Simulation summary

Calculations on Ir3Fe (Cmcm) (+1% biaxial strain in the (001) plane) with PBEsol+DMFT yield an electronic heat capacity coefficient γ of 18.792 mJ/(mol K²).